DFT results

PdLi8 in I4/mmm was studied in DFT-r2SCAN, where its ΔEf equals -0.12 eV atom⁻¹.

Pd3Pt2Zn in Cmmm, no. 65 was studied in DFT-r2SCAN, where its DOS at the Fermi level equals 0.87 per eV per atom.